CuBO2 in I-42d was studied in r2SCAN, where its unit-cell volume (Z = 4) equals 128.3 Å³ and its volume per atom equals 8.020 Å³.